Computed values

r2SCAN+rVV10 predicts that amorphous Si36As28Se36 (remark: a learned potential made the glass; this method failed its lab check; its conductivities tend to be low) has an Allen-Feldman thermal conductivity at 100 K of 0.151 W/(m K), an Allen-Feldman thermal conductivity at 150 K of 0.167 W/(m K), an Allen-Feldman thermal conductivity at 200 K of 0.176 W/(m K), an Allen-Feldman thermal conductivity at 250 K of 0.181 W/(m K), an Allen-Feldman thermal conductivity at 400 K of 0.188 W/(m K) and an Allen-Feldman thermal conductivity at 500 K of 0.190 W/(m K).

r2SCAN+rVV10 predicts that amorphous 62.4ZnO·23.7GeO₂·7.5In₂O₃·6.5SnO₂ (remark: a learned potential made the glass; this method failed its lab check; its conductivities tend to be low) has an Allen-Feldman thermal conductivity at 100 K of 0.438 W/(m K), an Allen-Feldman thermal conductivity at 150 K of 0.557 W/(m K), an Allen-Feldman thermal conductivity at 200 K of 0.634 W/(m K), an Allen-Feldman thermal conductivity at 250 K of 0.684 W/(m K), an Allen-Feldman thermal conductivity at 400 K of 0.762 W/(m K) and an Allen-Feldman thermal conductivity at 500 K of 0.785 W/(m K).

r2SCAN+rVV10 predicts that amorphous 52La₂O₃·48Nb₂O₅ (remark: a learned potential made the glass; this method failed its lab check; its conductivities tend to be low) has an Allen-Feldman thermal conductivity at 100 K of 0.378 W/(m K), an Allen-Feldman thermal conductivity at 150 K of 0.501 W/(m K), an Allen-Feldman thermal conductivity at 200 K of 0.589 W/(m K), an Allen-Feldman thermal conductivity at 250 K of 0.652 W/(m K), an Allen-Feldman thermal conductivity at 400 K of 0.752 W/(m K) and an Allen-Feldman thermal conductivity at 500 K of 0.784 W/(m K).

r2SCAN+rVV10 gives amorphous 74.4SiO₂·12.8La₂O₃·9.3MgO·3.5K₂O (remark: a learned potential made the glass; this method failed its lab check; its conductivities tend to be low) an Allen-Feldman thermal conductivity at 600 K of 0.801 W/(m K).

r2SCAN+rVV10 gives amorphous 66Al₂O₃·22La₂O₃·12Y₂O₃ (remark: a learned potential made the glass; this method failed its lab check; its conductivities tend to be low) an Allen-Feldman thermal conductivity at 100 K of 0.414 W/(m K), an Allen-Feldman thermal conductivity at 150 K of 0.598 W/(m K), an Allen-Feldman thermal conductivity at 200 K of 0.733 W/(m K), an Allen-Feldman thermal conductivity at 250 K of 0.831 W/(m K), an Allen-Feldman thermal conductivity at 400 K of 0.993 W/(m K) and an Allen-Feldman thermal conductivity at 500 K of 1.05 W/(m K).

r2SCAN+rVV10 predicts that amorphous 26.7Ta₂O₅·26La₂O₃·47.3HfO₂ (remark: a learned potential made the glass; this method failed its lab check; its conductivities tend to be low) has an Allen-Feldman thermal conductivity at 600 K of 0.814 W/(m K).

r2SCAN+rVV10 predicts that amorphous 57.8HfO₂·26.6SiO₂·9.2Lu₂O₃·6.4Al₂O₃ (remark: a learned potential made the glass; this method failed its lab check; its conductivities tend to be low) has an Allen-Feldman thermal conductivity at 600 K of 0.777 W/(m K).

r2SCAN+rVV10 predicts that amorphous 56La₂O₃·44Al₂O₃ (remark: a learned potential made the glass; this method failed its lab check; its conductivities tend to be low) has an Allen-Feldman thermal conductivity at 600 K of 0.865 W/(m K).

r2SCAN+rVV10 predicts that amorphous Sb₃₀Se₄₁S₂₉ (remark: a learned potential made the glass; this method failed its lab check; its conductivities tend to be low) has an Allen-Feldman thermal conductivity at 100 K of 0.141 W/(m K), an Allen-Feldman thermal conductivity at 150 K of 0.150 W/(m K), an Allen-Feldman thermal conductivity at 200 K of 0.154 W/(m K), an Allen-Feldman thermal conductivity at 250 K of 0.156 W/(m K), an Allen-Feldman thermal conductivity at 400 K of 0.158 W/(m K) and an Allen-Feldman thermal conductivity at 500 K of 0.159 W/(m K).

r2SCAN+rVV10 gives amorphous 53.8In₂O₃·36.9GeO₂·9.2ZrO₂ (remark: a learned potential made the glass; this method failed its lab check; its conductivities tend to be low) an Allen-Feldman thermal conductivity at 600 K of 0.827 W/(m K).

r2SCAN+rVV10 predicts that amorphous Ge₂₅Te₂₀Se₅₅ (remark: a learned potential made the glass; this method failed its lab check; its conductivities tend to be low) has an Allen-Feldman thermal conductivity at 600 K of 0.132 W/(m K).

r2SCAN+rVV10 predicts that amorphous As35Te65 (remark: a learned potential made the glass; this method failed its lab check; its conductivities tend to be low) has an Allen-Feldman thermal conductivity at 100 K of 0.128 W/(m K), an Allen-Feldman thermal conductivity at 150 K of 0.132 W/(m K), an Allen-Feldman thermal conductivity at 200 K of 0.134 W/(m K), an Allen-Feldman thermal conductivity at 250 K of 0.134 W/(m K), an Allen-Feldman thermal conductivity at 400 K of 0.135 W/(m K) and an Allen-Feldman thermal conductivity at 500 K of 0.136 W/(m K).

r2SCAN+rVV10 predicts that amorphous 76.5SiO₂·16Al₂O₃·7.4Li₂O (remark: a learned potential made the glass; this method failed its lab check; its conductivities tend to be low) has an Allen-Feldman thermal conductivity at 600 K of 1.23 W/(m K).

r2SCAN+rVV10 gives amorphous As₃₉S₆₁ (remark: a learned potential made the glass; this method failed its lab check; its conductivities tend to be low) an Allen-Feldman thermal conductivity at 100 K of 0.149 W/(m K), an Allen-Feldman thermal conductivity at 150 K of 0.167 W/(m K), an Allen-Feldman thermal conductivity at 200 K of 0.176 W/(m K), an Allen-Feldman thermal conductivity at 250 K of 0.182 W/(m K), an Allen-Feldman thermal conductivity at 400 K of 0.188 W/(m K) and an Allen-Feldman thermal conductivity at 500 K of 0.190 W/(m K).

r2SCAN+rVV10 predicts that amorphous Ge₄₄Te₂₂Se₁₁S₂₃ (remark: a learned potential made the glass; this method failed its lab check; its conductivities tend to be low) has an Allen-Feldman thermal conductivity at 100 K of 0.157 W/(m K), an Allen-Feldman thermal conductivity at 150 K of 0.167 W/(m K), an Allen-Feldman thermal conductivity at 200 K of 0.172 W/(m K), an Allen-Feldman thermal conductivity at 250 K of 0.174 W/(m K), an Allen-Feldman thermal conductivity at 400 K of 0.177 W/(m K) and an Allen-Feldman thermal conductivity at 500 K of 0.177 W/(m K).

r2SCAN+rVV10 gives amorphous 85SiO₂·15CaO (remark: a learned potential made the glass; this method failed its lab check; its conductivities tend to be low) an Allen-Feldman thermal conductivity at 100 K of 0.456 W/(m K), an Allen-Feldman thermal conductivity at 150 K of 0.626 W/(m K), an Allen-Feldman thermal conductivity at 200 K of 0.743 W/(m K), an Allen-Feldman thermal conductivity at 250 K of 0.827 W/(m K), an Allen-Feldman thermal conductivity at 400 K of 0.977 W/(m K) and an Allen-Feldman thermal conductivity at 500 K of 1.03 W/(m K).